Computed values

C11b Ti<sub>2</sub>Pd | DFT-LDA | conventional cell volume (6 atoms): 90.67 Å³ | volume per atom: 15.11 Å³
ReGaGe [I4mm, no. 107] | r2SCAN meta-GGA | unit cell volume (Z = 2): 86.46 Å³
InGa2Al3P6 [Cm] | PET-OMat-S (machine-learned potential) | unit cell volume: 521.5 Å³ | number of formula units Z: 2
Zr5S4 [I4/m] | r2SCAN meta-GGA | unit-cell volume (Z = 2): 370.3 Å³
1T-NbS<sub>2</sub> | GFN1-xTB (tight binding) | conventional cell volume: 45.94 Å³ | number of atoms in the cell: 3 | volume per atom: 15.31 Å³
RbGd3F10 [P63mc] | r2SCAN meta-GGA | conventional cell volume: 819.3 Å³ | number of formula units Z: 4 | volume per atom: 14.63 Å³
Ni<sub>2</sub>PdCuIn<sub>8</sub> [P422, no. 89] | GGA-PBEsol | cell volume (Z = 1): 225.0 Å³
SrMoO4 [P4/nbm] | GGA-PBEsol | unit cell volume: 171.2 Å³ | number of formula units Z: 2
AsVO4 [Cmcm] | DFT-LDA | volume of the unit cell: 264.2 Å³ | number of atoms in the cell: 24
Si-I | GGA-PBE | cell volume: 163.6 Å³ | number of atoms in the cell: 8 | volume per atom: 20.45 Å³
LaRh3B [Pm-3m] | vdW-DF | cell volume V: 81.97 Å³ | number of formula units Z: 1 | volume per atom: 16.39 Å³
Ba2PbF6 [Immm] | PET-MAD-S 1.6 (machine-learned potential) | conventional cell volume: 341.8 Å³ | number of formula units Z: 2
InAl<sub>2</sub>P<sub>2</sub>As [I-4m2, no. 119] | HSE06 hybrid DFT | unit cell volume: 274.5 Å³ | number of formula units Z: 2
CsMg<sub>3</sub>ZnPAs<sub>2</sub> [Pmm2, no. 25] | vdW-DF3-opt1 | volume of the unit cell (Z = 1): 195.2 Å³
ordered W<sub>0.5</sub>Mo<sub>0.5</sub>O<sub>3</sub> [Amm2, no. 38] | DFT-LDA | cell volume (16 atoms): 190.5 Å³ | volume per atom: 11.91 Å³
C<sub>34</sub>H<sub>44</sub> [P-1, no. 2] | HSE06+D3 | cell volume V (78 atoms): 642.6 Å³ | volume per atom: 8.239 Å³
CsInSe<sub>2</sub> [C2/c, no. 15] | DFT-LDA | unit-cell volume: 550.0 Å³ | number of formula units Z: 4
Co<sub>2</sub>Ti<sub>3</sub>N<sub>3</sub> [I4/mmm, no. 139] | r2SCAN meta-GGA | cell volume: 160.5 Å³ | number of atoms in the cell: 16
Pb4PtSe2Te3 [I4mm] | PET-OMat-S (machine-learned potential) | volume of the unit cell: 615.5 Å³ | number of atoms in the cell: 20
TiO<sub>2</sub> [P6<sub>3</sub>/mmc, no. 194] | PBEsol+U | volume of the unit cell: 298.2 Å³ | number of formula units Z: 4
LaPd<sub>2</sub>In<sub>2</sub> [P2<sub>1</sub>/m, no. 11] | r2SCAN meta-GGA | conventional cell volume: 229.7 Å³ | number of formula units Z: 2
KAs<sub>4</sub>O<sub>6</sub>Cl [P6/mmm, no. 191] | HSE06 hybrid DFT | conventional cell volume (Z = 1): 219.5 Å³
RuCoNi<sub>2</sub>Si<sub>8</sub> [P4/mmm, no. 123] | DFT-LDA | unit-cell volume: 156.9 Å³ | number of formula units Z: 1 | volume per atom: 13.08 Å³
Mo<sub>5</sub>Ge<sub>3</sub> [I4/mcm, no. 140] | PET-OMat-S (machine-learned potential) | unit-cell volume: 488.4 Å³ | number of formula units Z: 4